First-principles data

According to r²SCAN, a (100)-oriented IrLa2Mg4Pd surface (space group Amm2, #38) (terminated by Mg over LaIr) has a workfunction of 3.3 eV. At the r²SCAN level, RhSn2 (space group I4/mcm) (+1% biaxial strain in the (110) plane) shows a mean density of states in a window of roughly ±0.2 eV centred on EF of 0.392 states/eV per atom, a strain energy Es of 2.453 meV/atom and an average of the two in-plane principal stresses (tension taken as positive) of 1.954 GPa. At the HSE06+D3, of the electrons alone, at long wavelengths level, BCuTe2 (space group I-42d, #122) shows a refractive index anisotropy (Δn) of 0.012 and a refractive index of 3.104. At the r²SCAN level, Ru3Y2 (space group Cmce, #64) shows an absorptive part of the interband relative permittivity at 3 eV of 21 and an absorptive part of the interband relative permittivity at 5 eV of 7.6. According to r²SCAN, Ni5Zr (space group P6/mmm, #191) has a maximum ρλ over the transport axes of 11.7 ×10⁻¹⁶ Ω m² and a current spin polarisation P of 2 %. According to G0W0+BSE, As2F2O6Zr (space group P-3m1, #164) (at 6 GPa) has a lowest direct exciton binding energy of 0.841 eV and an index of refraction n at a wavelength of 589 nm accounting for electron-hole attraction of 1.824. According to HSE06 + SOC, electrons in MgTe (space group F-43m) has a thermopower at 600 K for a doping level of 1e+18 cm⁻³ of -402 uV/K, a thermopower at 600 K for a doping level of 1e+19 cm⁻³ of -226 uV/K and a thermopower at 600 K for a doping level of 1e+20 cm⁻³ of -136 uV/K. According to r²SCAN, Ag2Ca2Sn (space group P4/mbm, #127) has a R(450 nm) of 56 %, a R(550 nm) of 56 %, a R(633 nm) of 61 % and a R(650 nm) of 63 %. According to r²SCAN, Hf2TiBi2 (space group Cmc21) has a 6p orbital population per Bi atom (occupied states) of 3.6 and a bismuth 6p band centre (filled states only, Fermi level at zero) of -3.47 eV. According to SevenNet-0 (machine-learned potential), CuW7 (space group C2/m, #12) has a lowest Γ-point phonon frequency excluding acoustic modes (imaginary reported as negative) of 40.76 cm⁻¹. According to r²SCAN, Ba2Cu3MgSn4 (space group P-4m2, #115) has a stiffness coefficient c11 of 92.3 GPa, a stiffness coefficient c12 of 32.8 GPa, a stiffness coefficient c13 of 42.2 GPa, a stiffness coefficient c33 of 83.2 GPa, a stiffness coefficient c44 of 38.2 GPa and a stiffness coefficient c66 of 31.8 GPa. According to LDA, NS2 (space group Im-3, #204) (remark: without LO-TO splitting) has a highest optical phonon frequency at Γ of 1265 cm⁻¹. At the r²SCAN level, Cu5Pd6Y (space group Cmmm, #65) shows a minimum Pd–Cu interatomic distance of 2.56 angstrom and a minimum Y–Pd interatomic distance of 2.77 angstrom. At the r²SCAN+rVV10 level, a film of CrO2 (101) [P42/mnm] on Ta2Te3 (20-1) [C2/m], coincidence cell 2 shows a work of separation per unit area of 0.361 J/m^2, a shortest nearest-neighbor distance across the interface of 2.84 angstrom and a junction contact potential of 1.11 eV. At the HSE03 level, L10 manganese aluminum (biaxially strained by -1.6% in the (110) plane) (remark: doubtful) shows a lowest Γ-point phonon frequency excluding acoustic modes (imaginary reported as negative) of 251.3 cm⁻¹. According to HSE06, lead orthogermanate (space group P1, #1) has a calculated direct gap Eg,dir of 2.815 eV. At the HSE06 + SOC level, electrons in potassium metaborate (space group R-3c, #167) shows a thermopower at 300 K for a doping level of 1e+18 cm⁻³ of -424 uV/K, a thermopower at 300 K for a doping level of 1e+19 cm⁻³ of -231 uV/K and a thermopower at 300 K for a doping level of 1e+20 cm⁻³ of -79 uV/K. At the r²SCAN+rVV10 level, Br6CsGaZr (space group P-31c, #163) shows a size of the Ga NMR quadrupolar coupling CQ of 2.71 MHz, a Ga NQR frequency ν_NQR (highest line) of 1.35 MHz, a principal EFG component Vzz at the Zr site of -0.28 ×10²¹ V/m², an electric field gradient asymmetry η at the zirconium nucleus of 0.00, a size of the Zr NMR quadrupolar coupling CQ of 1.21 MHz and a Zr NQR frequency ν_NQR (highest line) of 0.362 MHz. According to r²SCAN, BeP2Si (space group I-42d, #122) has a constant-volume temperature coefficient of the bandgap at 300 K of -0.26 meV/K, a constant-volume zero-point band-gap renormalisation of -94 meV and an electron-phonon renormalization of the band gap at 300 K (fixed lattice) of -138 meV. According to r²SCAN, HfPdRh2 (space group P4/mmm, #123) has a ΔHf of -0.8 eV atom⁻¹. At the r²SCAN+rVV10 level, C8H12NO5PS2 (space group P21/m, #11) shows a VB1–VB2 splitting of 0.00 eV. At the r²SCAN level, CoNTi6 (space group P-1, #2) shows a Fermi-level density of states of 0.67 per eV per atom. According to r²SCAN, dilead oxycarbonate (space group P212121, #19) has a minimum C–O interatomic distance of 1.28 angstrom and a minimum Pb–O interatomic distance of 2.18 angstrom. At the r²SCAN level, InSbTa6 (space group Pm-3, #200) shows a cell volume per atom of 18 Å3/atom. According to r²SCAN+rVV10, Sb(0001) on SiO2(0001) (quartz structure) (remark: this method failed a lab check: a work of adhesion's change between two substrates) has an interface separation energy of 0.19 J/m^2, a metal–substrate work of adhesion Wa (not exceeding 2σ_metal) of 0.19 J/m^2 and a wetting angle θ of 112 deg. According to r²SCAN+rVV10, La8S3Se4Si (space group R-3m, #166) (remark: metallic, and in good metals electrons carry most of the heat) has a bulk/shear modulus ratio of 1.86, a compressional wave velocity of 4.71 km/s, a transverse elastic wave velocity vt of 2.64 km/s, an average elastic wave velocity vm of 2.93 km/s, a θ_Debye of 290 K and a theoretical minimum κL of 0.61 W m⁻¹ K⁻¹. According to r²SCAN shifted to the HSE06 gap, AsLiSSe (space group Pm, #6) has a n (E ∥ b, λ = 589 nm) of 3.67, a refractive index (589 nm, 38° from c) of 3.13 and a principal refractive index at 589 nm (42° from a) of 3.88. At the r²SCAN level, AgNO5Te (space group Pbcn, #60) shows a maximum polar LO phonon wavenumber of 1412 cm⁻¹. According to r²SCAN, CdCu2GeS3Se (space group Cm, #8) has a VB1–VB2 splitting of 0.00 eV. According to phonons at Γ and the response to a field (r²SCAN+U), Mo3O8Zn2 (space group P63mc, #186) has a static dielectric constant used in AMSET of 13.4 and an effective polar optical phonon energy of 61 meV. According to r²SCAN+rVV10, CaGe3Br8 (space group R-3m) has a VB1–VB2 splitting of 0.01 eV. When H2O4Se (P212121) is measured, the formation enthalpy is -533 kJ/mol (orthorhombic). According to r²SCAN+rVV10, H2O4Se (space group P212121, #19) has a ΔHf of -0.8 eV atom⁻¹.